Computed values

crystal & space group & case & experimental value & method & remark & result \\
\hline
RbC$_6$ & P6$_3$/mmc & - & - & r2SCAN & - & compression modulus 111 GPa \\
NaNCO & R3m & -1.2% biaxial strain in the (0001) plane & - & HSE06 & - & computed band gap 5.90 eV \\
VMoB3 & Cmcm & - & - & r2SCAN & - & bulk resistivity times mean free path along the axis where the product is largest 18.6 ×10⁻¹⁶ Ω m² \\
Sc$_2$TeS$_2$ & Immm & $\mathrm{F_{S}}$, Δμ at the growth limit of lowest defect ΔH$_f$ & - & r²SCAN+rVV10 with HSE06 band edges & further charges may be stable & formation energy ΔE$_f$ with the Fermi level at the center of the bandgap 0.90 eV \\
cubic KYb$_3$F$_{10}$ & - & temp. 600 K & - & r2SCAN & - & cubic anharmonic force as a percentage of the harmonic force at classical thermal displacements 26; percentage contribution of four-phonon processes to the scattering of heat-carrying phonons 17; wave-like tunneling share of κ$_L$ in percent 32 \\
PtAu & R$\bar{3}$m & - & - & SevenNet-l3i5 (machine-learned potential) & - & volume per atom 16.8 Å3/atom \\
LaRhZnSi2 & I-4m2 & - & - & HSE06 & - & computed band gap 0.00 eV \\
Cs2BeHfTe4 & Fddd & - & - & r²SCAN+rVV10 & - & Be NQCC (absolute value) 0.085 MHz; highest nuclear quadrupole resonance frequency of beryllium 0.043 MHz; principal EFG component V$_{zz}$ at the Hf site -5.73 ×10²¹ V/m²; asymmetry parameter η of the Hf EFG tensor 0.54; Hf NQCC (absolute value) 467 MHz; highest nuclear quadrupole resonance frequency of hafnium 97.0 MHz \\
Cd5Te4S & I-4 & - & - & r²SCAN+rVV10 & - & density ρ 5.66 g/cm^3; decomposition energy (negative if stable) 12 meV per atom; cohesive energy (E$_{coh}$) 2.53 eV atom⁻¹ \\
ordered ZrSiSe$_{0.5}$S$_{0.5}$ & P4mm & - & - & r2SCAN & - & N_4d(E$_F$) of Zr in states/(eV·Zr atom) 0.19; N_3p(E$_F$) of Si in states/(eV·Si atom) 0.042; N_4p(E$_F$) of Se in states/(eV·Se atom) 0.032; N_3p(E$_F$) of S in states/(eV·S atom) 0.040 \\
hafnium triselenide & P2$_1$/m & $\mathrm{H_{i}}$ & - & r²SCAN+rVV10 with HSE06 band edges & - & transition level ε(0/+) measured from the VBM 0.56 eV; transition level ε(0/+) measured down from the CBM 0.38 eV \\
VSbF$_{10}$ & P$\bar{1}$ & - & - & r²SCAN+rVV10 & - & average QTAIM charge of V 2.59 e; average QTAIM charge of Sb 3.40 e; average QTAIM charge of F -0.60 e \\
c-BN(110)/Ti$_2$AlC interface & - & - & - & r²SCAN with HSE06 band edges & this method failed its lab check & n-SBH 3.18 eV; p-SBH 2.61 eV \\
PtIn & R$\bar{3}$m & - & - & HSE06 & - & DOS within ~0.4 eV of E$_F$ 0.278 states/eV per atom; maximum zone-centre vibrational frequency of the computational cell 148.9 cm⁻¹ \\
InPSeS$_3$ & P1 & temp. 600 K & - & r²SCAN+rVV10 & - & a-axis lattice thermal conductivity of a single 100 nm grain 0.98 W m⁻¹ K⁻¹; phonon thermal conductivity in the b direction inside one 100 nm grain 0.98 W m⁻¹ K⁻¹; lattice contribution to the thermal conductivity along c within one grain of size 100 nm 1.1 W m⁻¹ K⁻¹ \\
Si$_2$(CN$_2$)N$_2$ & Aea2 & $\mathrm{Ta_{i}}$ & - & r²SCAN with HSE06 band edges & further charges may be stable & PL FWHM (300 K, electron capture, initial charge 0) 0.68 eV \\
Ti$_5$WIr$_4$ & P4/mmm & - & - & r2SCAN & - & N_3d(E$_F$) of Ti in states/(eV·Ti atom) 0.79; N_5d(E$_F$) of W in states/(eV·W atom) 0.60; N_5d(E$_F$) of Ir in states/(eV·Ir atom) 0.71 \\
La$_3$Bi$_2$Te & Immm & - & - & r²SCAN+rVV10 & - & bulk resistivity times mean free path along the axis where the product is largest 32.3 ×10⁻¹⁶ Ω m² \\
RhSn$_2$ & I4/mcm & in the CoSn$_2$ lattice & unstrained RhSn2 (C16, I4/mcm): band gap = 0 eV (a metal, no gap) & HSE06 & - & computed band gap 0.00 eV \\
Be$_8$MnAl$_7$Si$_8$N$_{24}$ & P1 & - & - & r2SCAN & the magnetic order is undecided & highest magnetic moment on any atom 3.22 Bohr magnetons; magnetization 0.11 T; energy gain of the FM state over the most stable alternative spin configuration 0.0 meV per magnetic atom \\
AsSe2 & C2 & - & - & HSE06 & - & computed band gap 1.81 eV \\
luzonite-type Ga$_{0.75}$Al$_{0.25}$As & - & $\mathrm{Mn_{Ga}}$ & - & r²SCAN with HSE06 band edges & - & unpaired-electron count n$_{unp}$ at a net charge of 0 4; unpaired-electron count n$_{unp}$ at a net charge of -1 5 \\
Y$_6$CS$_5$ & C2/m & - & - & r2SCAN & - & principal EFG component V$_{zz}$ at the C site 0.03 ×10²¹ V/m² \\
Ba3CaNb2O9 & P-3m1 & electrons & - & r²SCAN + spin-orbit coupling & - & Seebeck coefficient at 900 K and a carrier concentration of 1e+18 cm⁻³ -772 μV/K; Seebeck coefficient at 900 K and a carrier concentration of 1e+19 cm⁻³ -574 μV/K; Seebeck coefficient at 900 K and a carrier concentration of 1e+20 cm⁻³ -376 μV/K; Seebeck coefficient at 900 K and a carrier concentration of 1e+21 cm⁻³ -184 μV/K \\
Cs$_2$Sn$_2$O$_3$ & R$\bar{3}$m & - & - & r²SCAN+rVV10 & - & heat of formation -1.62 eV atom⁻¹ \\
silicon(IV) sulfide & P2$_1$/c & - & - & r²SCAN+D4 & - & sliding barrier ΔE$_{slide}$ 1.75 meV Å⁻²; energy barrier for interlayer sliding at the more resistant gap if two exist 1.75 meV Å⁻² \\
Cr$_4$Ga & I4/m & vanadium replacing Cr, V doping level: 5% & - & r²SCAN+rVV10 & doubtful: the average over energy may be far from the value at the Fermi level itself, and can even change the other way & DOS within ~0.4 eV of E$_F$ 0.648 states/eV per atom \\
C$_{12}$H$_{12}$Ho$_2$N$_2$O$_{16}$ & P$\bar{1}$ & - & - & r²SCAN+rVV10 & - & electron DOS effective mass 13 m₀; effective DOS N$_c$ (T = 300 K) 1.2e+21 cm⁻³; E$_{CB2}$ − E$_{CB1}$ 0.22 eV; m$_h$* 7.3 m₀; m*$_{DOS}$,h 7.4 m₀; hole effective density of states (Nv) at 300 K 5.1e+20 cm⁻³ \\
YMnCoC$_2$ & I$\bar{4}$m2 & - & - & r²SCAN + spin-orbit coupling & - & local orbital moment on Mn for spin quantisation along the c axis 0.001 Bohr magnetons; local orbital moment on Co for spin quantisation along the c axis 0.005 Bohr magnetons; orbital contribution to the Mn magnetic moment with spins oriented along the a axis 0.022 Bohr magnetons; orbital contribution to the Co magnetic moment with spins oriented along the a axis -0.001 Bohr magnetons \\
SrNi$_3$ & Pmmn & - & - & r2SCAN & - & local magnetic moment on Sr -0.03 Bohr magnetons \\
Cr$_3$Se$_3$S & Cm & temp. 600 K & - & r2SCAN & - & upper cut-off frequency enclosing 50% of the integrated spectral thermal conductivity κ(ω) 65 cm⁻¹; upper cut-off frequency enclosing 90% of the integrated spectral thermal conductivity κ(ω) 130 cm⁻¹ \\
Ca2Mo3O8 & P-1 & at 600 K & - & r²SCAN+U & - & 50% thermal conductivity accumulation frequency at 100 nm grain size 83 cm⁻¹; 90% thermal conductivity accumulation frequency at 100 nm grain size 241 cm⁻¹ \\